Ga2InCu3Te6 in Cm, monoclinic | PET-OMAD-S (machine-learned potential) | volume of the unit cell (Z = 2): 669.4 Å³
In4Sc2Te5S3 in Pm, monoclinic | r2SCAN+D3(BJ) | volume of the unit cell: 420.9 Å³ | number of formula units Z: 1
Hf4S4Te3Se in P1, triclinic | r2SCAN+D3(BJ) | volume of the unit cell: 314.6 Å³ | number of formula units Z: 1
MnPtBr6 in R-3 | HISS | volume of the unit cell (hexagonal axes, 24 atoms): 634.3 Å³